DFT results

TiAg2In in P4mm by DFT (PBEsol) → volume of the unit cell (4 atoms) 70.57 Å³
TaW2ZrSe5S3 in Pm by PBE+D3(BJ) → volume of the unit cell 243.4 Å³, number of atoms in the cell 12, volume per atom 20.28 Å³
Mg$_{4}$S$_{3}$Te in R3m, #160 by LDA+U → volume of the unit cell (hexagonal axes, 24 atoms) 582.3 Å³, volume per atom 24.26 Å³
MgVSiO$_{5}$ in Cc, #9 by r2SCAN+U → volume of the unit cell 330.6 Å³, number of formula units Z 4
Sc$_{2}$AlN$_{3}$ in P-3m1, #164 by DFT (PBE) → volume of the unit cell (Z = 1) 62.87 Å³, volume per atom 10.48 Å³
NaSb in Fd-3m by PET-OMat-S (machine-learned potential) → volume of the unit cell (Z = 8) 451.7 Å³
Zn3MoN4 in Pmn21 by vdW-DF-cx → volume of the unit cell 195.6 Å³, number of formula units Z 2
W3MoN4 in Fmm2 by PET-OMAD-S (machine-learned potential) → volume of the unit cell 643.1 Å³, number of atoms in the cell 64
NaZnP in F-43m, #216 by r2SCAN meta-GGA → volume of the unit cell 224.0 Å³, number of formula units Z 4
Cd$_{5}$S$_{4}$Se in R3m, #160 by r2SCAN meta-GGA → volume of the unit cell (hexagonal axes, 30 atoms) 783.5 Å³
TiHfNiAu in P4mm by r2SCAN meta-GGA → volume of the unit cell 65.34 Å³, number of formula units Z 1
MgHgS$_{2}$ in R-3m, #166 by HSE06 hybrid DFT → volume of the unit cell (hexagonal axes, 12 atoms) 292.6 Å³
Ta$_{4}$Pt$_{5}$Pd in P4/mmm, #123 by HSE06 hybrid DFT → volume of the unit cell (10 atoms) 158.8 Å³
Ru$_{4}$SiGe$_{3}$ in R3, #146 by SevenNet-l3i5 (machine-learned potential) → volume of the unit cell (hexagonal axes) 346.1 Å³, number of atoms in the cell 24, volume per atom 14.42 Å³
L11 PtCu in R-3m, #166 by HSE06 hybrid DFT → volume of the unit cell (hexagonal axes) 82.42 Å³, number of formula units Z 3
BaSrHfZrO6 in F-43m by PET-OMat-S (machine-learned potential) → volume of the unit cell 587.5 Å³, number of formula units Z 4
TlLuO$_{2}$ in P-3m1, #164 by r2SCAN+rVV10 → volume of the unit cell 131.5 Å³, number of atoms in the cell 8, volume per atom 16.44 Å³
OsSi$_{2}$ in Cmce, #64 by r2SCAN meta-GGA → volume of the unit cell 677.9 Å³, number of formula units Z 16
Hf$_{5}$Te$_{6}$Se$_{2}$ in C2/m, #12 by DFT (PBEsol) → volume of the unit cell 694.4 Å³, number of atoms in the cell 26
GaSe in C2/m, #12 by rev-vdW-DF2 → volume of the unit cell 596.8 Å³, number of atoms in the cell 24, volume per atom 24.87 Å³
CaCuAsF in P4/nmm, #129 by PET-MAD-S 1.6 (machine-learned potential) → volume of the unit cell 130.8 Å³, number of atoms in the cell 8
Sn$_{3}$MgO$_{4}$ in Amm2, #38 by vdW-DF3-opt2 → volume of the unit cell 284.4 Å³, number of formula units Z 2
Li$_{4}$ZrS$_{4}$ in I-42m, #121 by DFT (PBEsol) → volume of the unit cell (Z = 2) 386.2 Å³
naphthalene (C$_{10}$H$_{8}$) by PET-MAD-S 1.6+D3(BJ) (machine-learned potential) → volume of the unit cell 335.3 Å³, number of formula units Z 2, volume per atom 9.314 Å³